r2SCAN run on CuSn with Pd substituted for 2 of the 10 Cu atoms finished: volume change on formation from the elements = -4.77 %, heat of formation (ΔH_form) = -0.160 eV/atom, energy above the convex hull of competing phases = -0.0025 eV/atom